Calculated properties

## C14 TbMg<sub>2</sub>
r²SCAN results
remark: metallic, and in good metals electrons carry most of the heat
bulk-to-shear modulus ratio: 1.86
compressional wave velocity: 4.15 km/s
shear-wave speed c<sub>s</sub>: 2.32 km/s
average sound velocity: 2.58 km/s
Θ<sub>D</sub>: 260 K
minimum lattice thermal conductivity κ<sub>min</sub>: 0.56 W m-1 K-1

## Rb2Mn3Se4 (Ibam)
r2SCAN+rVV10 results
bulk-to-shear modulus ratio: 1.76
compressional wave velocity: 3.33 km/s
shear-wave speed c<sub>s</sub>: 1.89 km/s
average sound velocity: 2.11 km/s
Θ<sub>D</sub>: 209 K
minimum lattice thermal conductivity κ<sub>min</sub>: 0.44 W m-1 K-1